* wurtzite InP (10-10) [P63mc], InP termination above InP: r2SCAN+rVV10 azimuthally averaged tensile surface stress 0.4 N/m
* Er3Co2Ge4 [C2/m]: r²SCAN second-order elastic constant C46 9.3 GPa
* tetragonal MnPt(001)/cubic BaS(100) stack: r2SCAN+rVV10 with HSE06 band edges (remark: this method failed a lab check: a barrier's change between two metals on one substrate) electron injection barrier 1.00 eV, hole injection barrier 2.07 eV
* C7H5NOS [P-1]: r2SCAN+rVV10 minimum hydrogen–nitrogen bond distance d_min 1.04 Å, minimum carbon–hydrogen bond distance d_min 1.08 Å, minimum carbon–oxygen bond distance d_min 1.25 Å, first-neighbor distance r(C–C) 1.38 Å, minimum nitrogen–sulfur bond distance d_min 1.69 Å
* K3Sn2Br7 [I4/mmm]: r2SCAN+rVV10 energy separation ΔE to the next valence band 0.47 eV
* Ba2PtCu [P21/m]: r²SCAN isotropic aggregate VS 1.437 km s⁻¹, Debye characteristic temperature from elastic data 152.0 K
* YNi3Si [P4mm]: r²SCAN bulk modulus K 146 GPa
* YScPd2Sb2 [Pm]: r²SCAN Y 4d electron count per atom (filled states) 2.1, centre of gravity of the occupied Y 4d states with respect to the top of the valence band -2.99 eV, Sc 3d electron count per atom (filled states) 1.8, centre of gravity of the occupied Sc 3d states with respect to the top of the valence band -2.52 eV, Pd 4d electron count per atom (filled states) 9.3, centre of gravity of the occupied Pd 4d states with respect to the top of the valence band -3.99 eV
* RhSnS [P21/c], vacancy on the Rh sublattice: r2SCAN with HSE06 band edges (remark: further charges may be stable) (+1/0) CTL above the VBM 0.26 eV, (+1/0) CTL below the CBM 0.29 eV
* Zr2CuZn [P4/mmm]: r²SCAN atomic volume 18 Å³ per atom
* CePaAsN2 [I4mm]: r²SCAN mn* parallel to the (001) plane 15 mₑ, effective electron mass in the c direction 20 mₑ
* monoclinic ZrO2 [P21/c], complex formed by C replacing O and interstitial H: PBE0 (+3/+1) CTL above the VBM 3.09 eV, (+1/-1) CTL above the VBM 3.30 eV, (-1/-3) CTL above the VBM 5.34 eV
* BaCo4Sn6 [I-42m]: r²SCAN mean atomic spin moment of cobalt including its induced spin density 0.50 Bohr magnetons
* Sr2Pd6As5 [I4/mmm]: r²SCAN unscreened plasma energy of the conduction electrons 4.29 eV, minimum principal-axis bare plasma energy ħω_p,min 3.69 eV, position of the lowest plasmon resonance 14.16 eV, −ε1/ε2 at 633 nm 0.19, total solar absorptance of an opaque surface 45 %, visible light transmittance of a 10 nm film 41 %
* MnGaB [Cmmm]: r²SCAN per-axis rms displacement of Mn atoms from equilibrium at 298 K 0.062 Å, per-axis rms displacement of Ga atoms from equilibrium at 298 K 0.087 Å, per-axis rms displacement of B atoms from equilibrium at 298 K 0.069 Å
* tetragonal Ba2CaWO6(112)/monoclinic SrBi2O4(100): r2SCAN+rVV10 interface separation energy 0.64 J/m^2, smallest cross-interface atomic separation 2.42 Å, potential step due to the interface dipole 0.51 eV